First-principles data

Q: What does r²SCAN give for orthorhombic Ba$_{5}$O$_{13}$Re$_{2}$Ti$_{2}$ (Cmcm)?
A: The largest local moment is 1.26 μB, the volume magnetization μ$_{0M}$ is 0.00 T and the FM stabilisation energy against the most favourable competing order is -156 meV per magnetic atom.

Q: What does r2SCAN+U give for monoclinic Cu$_{2}$NiO$_{6}$Pa (C2/c)?
A: The calculated bandgap is 0.8 eV.

Task: estimate the HSE06 result for orthorhombic Ca$_{3}$O$_{4}$Zn (Amm2).
Answer: photon energy at which the absorption coefficient reaches 10 μm⁻¹ 4.957 eV, reflectance (589 nm) 7.242 %, optical constant n at 589 nm 1.736, imaginary refractive index (589 nm) 0.000, optical constant n at 193 nm 1.949 and imaginary refractive index (193 nm) 0.235

Q: What does r2SCAN+rVV10 give for triclinic AuSbTe (P$\bar{1}$)?
A: The Λ$_{50}$ at room temperature (phonon BTE, r2SCAN) is 30.3 nm and the τ$_{4ph}$⁻¹/τ$_{tot}$⁻¹ for heat-carrying modes (r2SCAN-BTE, T = 300 K) is 17.4 %.

Q: What does r²SCAN give for hexagonal Na$_{2}$O$_{21}$P$_{6}$Ta$_{2}$ (P6$_{3}$/m)?
A: The electron DOS effective mass is 1.9 m_0, the effective conduction band density of states (300 K) is 6.8e+19 cm⁻³, the spacing of the two lowest CBs is 0.00 eV, the effective mass of a hole (m*$_{h}$) is 6.2 m_0, the hole DOS effective mass is 6.0 m_0 and the effective density of states for holes at room temperature is 3.7e+20 cm⁻³.

Task: estimate the r2SCAN+U result for rhombohedral Ca$_{3}$Ni$_{3}$O$_{8}$Pd (R$\bar{3}$m) (T = 300 K).
Answer: intragranular κ$_{lat}$ along the a axis (grain size 100 nm) 6.0 W/m·K, lattice thermal conductivity along the b axis within a single 100 nm grain 6.0 W/m·K and κ$_{L}$ along c in a single 100 nm grain 5.5 W/m·K

Task: estimate the LDA result for the (0001) surface of Mg3V2O8 (R-3m) (13.7 Å film).
Answer: surface IP 7.2 eV

Task: estimate the r²SCAN result for orthorhombic Ga$_{3}$MgSr$_{4}$ (Pmm2).
Answer: formation energy from the elements -0.3 eV atom⁻¹

Task: estimate the r2SCAN+rVV10 result for monoclinic OSeV (C2/m).
Answer: density 4.98 g/cm3, signed distance to the hull of all other phases (positive above) 75 meV atom⁻¹, cohesive energy (E$_{coh}$) 5.21 eV atom⁻¹ and DOS at the Fermi level 0.12 per eV per atom

Q: What does r²SCAN give for tetragonal CaNi$_{2}$Zn$_{9}$ (I4$_{1}$/amd)?
A: The imaginary part of the interband dielectric function at 3 eV is 12 and the imaginary part of the interband dielectric function at 5 eV is 5.4.

Q: What does r2SCAN+rVV10 shifted to the HSE06 gap give for KNa2AgBr4 (Cmcm)?
A: The long-wavelength limit of the optical refractive index n$_{∞}$ is 1.75, the high-frequency relative permittivity is 3.06, the optical constant n at 589 nm is 1.78, the Δn(λ → ∞) is 0.014, the birefringence at 589 nm is 0.014 and the Abbe number is 30.

Q: What does rVV10 give for an isolated sheet of monoclinic S$_{2}$SnTe$_{2}$Zr (Pm) (layer count 3) (remark: doubtful)?
A: The work function Φ is 5.7 eV.